- tetragonal Li5TlO4 (P42/nmc, #137): DFT (r2SCAN) unit cell volume (80 atoms) 820.0 Å³
- hexagonal Li3S (P63/m, #176): DFT (r2SCAN) unit cell volume (8 atoms) 122.0 Å³, volume per atom 15.25 Å³
- tetragonal Pt4Ge (I4/mmm, #139): DFT (PBEsol) unit cell volume 317.6 Å³, number of formula units Z 4, volume per atom 15.88 Å³
- Mg2AlGa3O8 (R-3m): SG4 unit cell volume (hexagonal axes, 42 atoms) 428.2 Å³
- monoclinic AlGa3N4 (Cm, #8): DFT (PBEsol) unit cell volume 178.2 Å³, number of formula units Z 2
- triclinic C12H15ClN4O8 (P-1, #2): r2SCAN+rVV10 unit cell volume (Z = 2) 715.2 Å³
- monoclinic MgAs2P2 (P21/c, #14): DFT (r2SCAN) unit cell volume 215.9 Å³, number of formula units Z 2
- monoclinic PbSnTe2 (P2/m, #10): DFT (PBEsol) unit cell volume 128.2 Å³, number of formula units Z 1, volume per atom 32.05 Å³
- HfPtS2Se2 (P2/m): PBE+D3(BJ) unit cell volume 128.3 Å³, number of atoms in the cell 6
- GaAl2BAs4 (Cm): SevenNet-l3i5+D3(BJ) (machine-learned potential) unit cell volume (16 atoms) 325.1 Å³
- Sc2InGa2N5 (Immm): PET-MAD-S 1.6 (machine-learned potential) unit cell volume 217.3 Å³, number of atoms in the cell 20
- triclinic Y2In2Se3S3 (P1, #1): DFT (LDA) unit cell volume 245.5 Å³, number of atoms in the cell 10
- monoclinic WAlO4 (P21/c, #14): BEEF-vdW unit cell volume 125.6 Å³, number of atoms in the cell 12, volume per atom 10.46 Å³
- rhombohedral GaBAs2 (R3m, #160): DFT (PBE) unit cell volume (hexagonal axes, Z = 3) 224.1 Å³
- Li2ZnGeS4 (Fmm2): DFT (PBEsol) unit cell volume (Z = 4) 620.6 Å³
- hexagonal Sr5AuBi3 (P63/mcm, #193): r2SCAN+rVV10 unit cell volume 620.6 Å³, number of atoms in the cell 18
- monoclinic BaPt2O5 (C2/c, #15): DFT (r2SCAN) unit cell volume (Z = 8) 994.6 Å³
- zincblende aluminium phosphide: WC unit cell volume (8 atoms) 165.6 Å³
- orthorhombic scandium sesquiselenide (Fddd, #70): DFT (PBEsol) unit cell volume (Z = 16) 1857 Å³, volume per atom 23.21 Å³
- hexagonal Y6IrTeSe (P-62c, #190): DFT (PBEsol) unit cell volume 447.0 Å³, number of atoms in the cell 18, volume per atom 24.83 Å³
- rhombohedral TlScF6 (R-3, #148): PET-OMat-S (machine-learned potential) unit cell volume (hexagonal axes, Z = 3) 409.2 Å³
- rhombohedral Mg4CdO5 (R-3m, #166): hybrid DFT (HSE06) unit cell volume (hexagonal axes, 30 atoms) 300.6 Å³
- Fe2MnPt2Ni (P4mm): DFT (r2SCAN) (remark: not the ground state) unit cell volume (6 atoms) 80.42 Å³
- orthorhombic BaPt5Si3 (Cmcm, #63): DFT (r2SCAN) unit cell volume 641.5 Å³, number of formula units Z 4
- monoclinic BaCaLaN2 (P2/m, #10): r2SCAN+D3(BJ) unit cell volume (10 atoms) 248.0 Å³
- tetragonal NaCuHgSiS4 (I-4, #82): r2SCAN+SOC unit cell volume 342.8 Å³, number of formula units Z 2
- CdZrNi2In (Cmmm): DFT (r2SCAN) unit cell volume 339.5 Å³, number of atoms in the cell 20
- tetragonal KNa2Bi3 (P4/mmm, #123): r2SCAN+rVV10 unit cell volume (Z = 1) 176.6 Å³, volume per atom 29.43 Å³
- monoclinic Pb3Sn2HgS6 (C2/m, #12): DFT (r2SCAN) unit cell volume (24 atoms) 610.8 Å³
- trigonal NbSiC2 (P3m1, #156): DFT (PBEsol) unit cell volume 97.16 Å³, number of formula units Z 2
- tetragonal GaAlTeO6 (P-421m, #113): PET-MAD-S 1.6 (machine-learned potential) unit cell volume (18 atoms) 180.7 Å³, volume per atom 10.04 Å³
- monoclinic Pb2CdSeSTe (Cm, #8): DFT (r2SCAN) unit cell volume (24 atoms) 671.0 Å³, volume per atom 27.96 Å³